Calculated properties

tetragonal HfPd₅Al₄ (P4/mmm, no. 123)
functional: HSE06
cell volume (10 atoms): 149.4 Å³

orthorhombic Ca₃Ni₄Ge₄ (Immm, no. 71)
functional: r2SCAN
cell volume (Z = 2): 397.1 Å³
volume per atom: 18.05 Å³

hexagonal NaNbS₂ (P6₃/mmc, no. 194)
functional: LDA
cell volume: 135.5 Å³
number of atoms in the cell: 8

monoclinic FeNi₃Pd₄ (C2/m, no. 12)
functional: r2SCAN
cell volume: 209.8 Å³
number of formula units Z: 2

triclinic In₂Ga₃AlAs₆ (P1, no. 1)
functional: PET-OMat-S (machine-learned potential)
cell volume: 614.6 Å³
number of atoms in the cell: 24
volume per atom: 25.61 Å³

orthorhombic Ru₄CoCu₃Al₈ (Amm2, no. 38)
functional: optPBE-vdW
cell volume: 427.8 Å³
number of atoms in the cell: 32
volume per atom: 13.37 Å³

ilmenite-type CaPbO3 (R-3)
functional: r²SCAN+rVV10
cell volume (hexagonal axes): 429.0 Å³
number of atoms in the cell: 30
volume per atom: 14.30 Å³

hexagonal AuHg₂ (P6₃/mmc, no. 194)
functional: r²SCAN+rVV10
cell volume (6 atoms): 125.9 Å³

tetragonal LaMo₂Si₂C (P4/mmm, no. 123)
functional: r2SCAN
cell volume: 98.33 Å³
number of formula units Z: 1

orthorhombic Ba₄SrPbN₂Bi₂ (Cmmm, no. 65)
functional: SevenNet-0 (machine-learned potential)
cell volume: 669.1 Å³
number of formula units Z: 2

tetragonal HfPt (P4/nmm, no. 129)
functional: AM05
cell volume: 72.71 Å³
number of atoms in the cell: 4

tetragonal TaGeAs (I4mm, no. 107)
functional: PET-OMat-S (machine-learned potential)
cell volume (6 atoms): 100.1 Å³

USeS (Pnma)
functional: PBE
cell volume (12 atoms): 259.4 Å³

orthorhombic TcMn₂C (Pnma, no. 62)
functional: r2SCAN
cell volume: 178.6 Å³
number of atoms in the cell: 16

PrTiO3 (Pnma)
functional: PBE
cell volume: 249.4 Å³
number of atoms in the cell: 20

monoclinic BaFeTeO₆ (C2, no. 5)
functional: r2SCAN
cell volume: 267.5 Å³
number of formula units Z: 2

tetragonal Li₂MgH₄ (I4/mmm, no. 139)
functional: r²SCAN-L
cell volume (14 atoms): 141.5 Å³

rhombohedral sodium lutetium sulfide (R-3m, no. 166)
functional: r2SCAN
cell volume (hexagonal axes): 259.2 Å³
number of formula units Z: 3

Ca2ZnSn2 (C2/m)
functional: r2SCAN
cell volume (20 atoms): 528.9 Å³
volume per atom: 26.45 Å³

HfN (P63/mmc)
functional: PBEsol
cell volume: 45.84 Å³
number of formula units Z: 2

monoclinic Ni₂Cu₃Au₂ (C2/m, no. 12)
functional: r2SCAN
cell volume (Z = 2): 181.2 Å³

hexagonal Y₂In (P6₃/mmc, no. 194)
functional: r2SCAN
cell volume (Z = 2): 170.6 Å³
volume per atom: 28.43 Å³

hexagonal BaZrAs₂ (P6₃/mmc, no. 194)
functional: HSE06
cell volume (Z = 2): 212.3 Å³

triclinic Mg₄HfSnSi₂N₈ (P1, no. 1)
functional: PBEsol
cell volume (Z = 1): 195.4 Å³

tetragonal NiAg₈ (I4/mmm, no. 139)
functional: PET-OMat-S (machine-learned potential)
cell volume: 305.8 Å³
number of atoms in the cell: 18

monoclinic Pb₃Sn₃S₄Se₂ (Cm, no. 8)
functional: PET-OMAD-S (machine-learned potential)
cell volume (24 atoms): 613.0 Å³

cubic Si₅C₃ (P-43m, no. 215)
functional: revPBE
cell volume: 102.6 Å³
number of formula units Z: 1

cubic SnTiCl₆ (Fm-3m, no. 225)
functional: SevenNet-0 (machine-learned potential)
cell volume (32 atoms): 1158 Å³

tetragonal Zr₃Ge₂ (P4/mbm, no. 127)
functional: r2SCAN
cell volume (10 atoms): 195.0 Å³

tetragonal LiRb₂TeF (P4/mmm, no. 123)
functional: PBEsol+D3(BJ)
cell volume: 131.9 Å³
number of atoms in the cell: 5

LaZnGe2 (P21/m)
functional: r2SCAN
cell volume (Z = 2): 172.2 Å³

tetragonal Ba₃VSe₅ (I4/mcm, no. 140)
functional: PBEsol
cell volume: 1041 Å³
number of atoms in the cell: 36
volume per atom: 28.91 Å³